1. NaLi2AsO4 (Pmn21), at 300 K: r2SCAN meta-GGA lattice thermal conductivity within one 100 nm grain (a) 5.9 W/(m K), lattice thermal conductivity within one 100 nm grain (b) 2.9 W/(m K), lattice thermal conductivity within one 100 nm grain (c) 3.7 W/(m K)
2. Ag2GaBSe4 (I-4), T = 300 K: r2SCAN meta-GGA lattice thermal conductivity within one 100 nm grain (a) 0.68 W/(m K), lattice thermal conductivity within one 100 nm grain (b) 0.68 W/(m K), lattice thermal conductivity within one 100 nm grain (c) 0.50 W/(m K)
3. BeSnN2 (Pna21), at 600 K: r2SCAN meta-GGA lattice thermal conductivity within one 100 nm grain (a) 4.7 W/(m K), lattice thermal conductivity within one 100 nm grain (b) 5.4 W/(m K), lattice thermal conductivity within one 100 nm grain (c) 5.5 W/(m K)
4. MgHgS2 (P-4m2), at 300 K: r2SCAN meta-GGA lattice thermal conductivity within one 100 nm grain (a) 2.5 W/(m K), lattice thermal conductivity within one 100 nm grain (b) 2.5 W/(m K), lattice thermal conductivity within one 100 nm grain (c) 0.85 W/(m K)
5. Rb2Pt3S4 (Fmmm), T = 600 K: r²SCAN+rVV10 lattice thermal conductivity within one 100 nm grain (a) 1.6 W/(m K), lattice thermal conductivity within one 100 nm grain (b) 1.3 W/(m K), lattice thermal conductivity within one 100 nm grain (c) 0.27 W/(m K)
6. InSe2O5F (C222_1), T = 300 K: r2SCAN meta-GGA lattice thermal conductivity within one 100 nm grain (a) 1.4 W/(m K), lattice thermal conductivity within one 100 nm grain (b) 1.1 W/(m K), lattice thermal conductivity within one 100 nm grain (c) 1.2 W/(m K)
7. CaPdF4 (I4/mcm), T = 600 K: r2SCAN meta-GGA lattice thermal conductivity within one 100 nm grain (a) 2.4 W/(m K), lattice thermal conductivity within one 100 nm grain (b) 2.4 W/(m K), lattice thermal conductivity within one 100 nm grain (c) 3.0 W/(m K)
8. CaMn2As2 (P-3m1), T = 300 K: r2SCAN meta-GGA lattice thermal conductivity within one 100 nm grain (a) 5.3 W/(m K), lattice thermal conductivity within one 100 nm grain (b) 5.3 W/(m K), lattice thermal conductivity within one 100 nm grain (c) 3.4 W/(m K)
9. α-In(IO3)3, T = 600 K: r2SCAN meta-GGA lattice thermal conductivity within one 100 nm grain (a) 0.73 W/(m K), lattice thermal conductivity within one 100 nm grain (b) 0.73 W/(m K), lattice thermal conductivity within one 100 nm grain (c) 0.62 W/(m K)
10. MnGeSe3 (P21/m), at 300 K: r²SCAN+rVV10 (remark: metallic, and in good metals electrons carry most of the heat; the lattice part leaves out scattering by electrons, so may be too high) lattice thermal conductivity within one 100 nm grain (a) 2.1 W/(m K), lattice thermal conductivity within one 100 nm grain (b) 3.2 W/(m K), lattice thermal conductivity within one 100 nm grain (c) 0.36 W/(m K)
11. KLiPO3F·H2O (P2_1/c), T = 300 K: r2SCAN meta-GGA lattice thermal conductivity within one 100 nm grain (b) 1.2 W/(m K), lattice thermal conductivity within one 100 nm grain (c) 1.1 W/(m K)
12. KPaAs2 (R-3m), T = 600 K: r²SCAN+rVV10 lattice thermal conductivity within one 100 nm grain (a) 3.1 W/(m K), lattice thermal conductivity within one 100 nm grain (b) 3.1 W/(m K), lattice thermal conductivity within one 100 nm grain (c) 0.65 W/(m K)